Formula  Symmetry  Functional  Result
TiGeSe6  C2/m  DFT-HSE06  calculated lowest direct bandgap 0.97 eV; calculated E$_{gap}$ with SO coupling 0.90 eV
BaAl$_{4}$Se$_{7}$  #7  HSE06+D3  calculated lowest direct bandgap 3.32 eV
KTlSO$_{4}$  #11  DFT-HSE06  calculated lowest direct bandgap 5.89 eV; calculated E$_{gap}$ with SO coupling 5.60 eV; calculated smallest direct gap including spin–orbit coupling (SOC) 5.60 eV
lead hydroxide  #8  DFT-HSE06  calculated lowest direct bandgap 3.73 eV; calculated E$_{gap}$ with SO coupling 3.11 eV; calculated smallest direct gap including spin–orbit coupling (SOC) 3.48 eV
YbGeI$_{4}$  #12  r²SCAN+rVV10  calculated lowest direct bandgap 0.26 eV; calculated E$_{gap}$ with SO coupling 0.00 eV
Li$_{2}$VOF$_{4}$  #63  r²SCAN+U  calculated lowest direct bandgap 0.98 eV
Rb$_{4}$CdSb$_{2}$  #166  DFT-HSE06  calculated lowest direct bandgap 1.40 eV; calculated E$_{gap}$ with SO coupling 1.22 eV; calculated smallest direct gap including spin–orbit coupling (SOC) 1.22 eV
SrCo(AsO$_{4}$)(OH)  #19  r²SCAN+U  calculated lowest direct bandgap 3.14 eV
SrGeSeO$_{6}$  #149  DFT-HSE06  calculated lowest direct bandgap 4.92 eV; calculated E$_{gap}$ with SO coupling 4.77 eV
LiMgAlSi$_{3}$As$_{6}$  #4  HSEsol  calculated lowest direct bandgap 1.63 eV; calculated E$_{gap}$ with SO coupling 1.58 eV; crystal density 3.76 g/cm^3; E$_{compound}$ − E$_{competing}$ phases 24 meV per atom
Li$_{3}$Sc$_{3}$GeS$_{8}$  #166  DFT-HSE06  calculated lowest direct bandgap 1.00 eV; calculated E$_{gap}$ with SO coupling 0.97 eV
Cs$_{2}$Zn$_{3}$Te$_{4}$  #72  r²SCAN+rVV10  calculated lowest direct bandgap 2.15 eV; calculated E$_{gap}$ with SO coupling 1.81 eV